{"compound": "Ca3Pd3Zn2", "space_group": "Cmcm", "method": "r2SCAN meta-GGA", "Ca-3d N(EF) per eV per Ca atom": 0.32, "Pd-4d N(EF) per eV per Pd atom": 0.11, "Zn-3d N(EF) per eV per Zn atom": 0.006}
{"compound": "Mg3Be4P4S", "space_group": "R-3m", "method": "HSE06 hybrid DFT", "theoretical Eg^dir [eV]": 3.12}
{"compound": "Nb3B4", "space_group": "Immm", "method": "RPA@r²SCAN", "heat of formation [eV per atom]": -0.8}
{"compound": "ordered BaTe0.25S0.75", "space_group": "Cmmm", "method": "r²SCAN+rVV10 shifted to the HSE06 gap", "theoretical excess of the optical onset over the energy gap [eV]": 0.29, "photon energy at which the direct absorption coefficient reaches 10 μm⁻¹ [eV]": 3.16, "direct optical absorption coefficient α at λ = 589 nm [per μm]": 0.00, "ideal PCE at 0.5 μm absorber thickness (direct transitions only) [%]": 7.5}
{"compound": "In6WO12", "space_group": "R-3", "system": "temperature: 300", "method": "HSE06 hybrid DFT", "c-axis lattice thermal conductivity at room temperature from the Boltzmann transport equation with HSE06 [W/(m K)]": 3.46}
{"compound": "HfMoN", "space_group": "P4/nmm", "method": "r2SCAN meta-GGA", "atomic volume [Å³/atom]": 13}
{"compound": "NiAg5", "space_group": "Cmmm", "method": "optB88-vdW", "DOS within ~0.2 eV of EF [states/eV per atom]": 0.371}
{"compound": "BeZn3O4", "space_group": "I-42m", "method": "MACE-MPA-0 (machine-learned potential)", "heat of formation [eV per atom]": -1.9}
{"compound": "Y(SeO3)F", "space_group": "P2_1/m", "method": "r2SCAN meta-GGA", "remark": "elastically unstable", "elastic constant C44 [GPa]": 15.9, "elastic constant C55 [GPa]": 10.8, "elastic constant C66 [GPa]": 5.7, "elastic constant C15 [GPa]": 1.7, "elastic constant C25 [GPa]": -6.9, "elastic constant C35 [GPa]": -24.7}
{"compound": "CoCu7Pd", "space_group": "Imm2", "method": "MACE-MPA-0 (machine-learned potential)", "isotropic shear modulus μ (Hill approximation) [GPa]": 53.18, "E_VRH [GPa]": 141.7, "frequency of the highest optical mode at Γ in the computed cell [cm^-1]": 214.0, "enthalpy of mixing ΔH_mix from the I4/mmm end members CoPd8 and CoCu8 [meV per atom]": -31.32, "Hill-averaged Poisson ratio": 0.332, "polycrystalline longitudinal elastic wave velocity vl [km/s]": 4.816}
{"compound": "ordered Sr0.25Ca0.75Si", "space_group": "Pmm2", "method": "r2SCAN meta-GGA", "CIELAB lightness L*": 69, "color coordinate a*": -5, "CIELAB b*": -2, "C*": 5}
{"compound": "B2S2O9", "space_group": "C2", "system": "two-dimensional structure, 1L", "method": "HSE06+D3", "energy of cleavage [J/m2]": 0.2}
{"compound": "Fe3Ni8", "space_group": "C2/m", "method": "SevenNet-0 (machine-learned potential)", "heat of formation [eV per atom]": -0.1}
{"compound": "C2N2Te", "space_group": "Cmce", "method": "optPBE-vdW", "optical transition energy (median) [eV]": 6.738}
{"compound": "BaNi(SeO4)2", "space_group": "R-3", "method": "r²SCAN+U", "conduction-band effective mass [m0]": 0.55}
{"compound": "LaAu2Ga2", "space_group": "I4/mmm", "method": "r2SCAN meta-GGA", "Ga quadrupolar coupling magnitude [MHz]": 5.08, "highest-frequency Ga NQR line [MHz]": 2.54}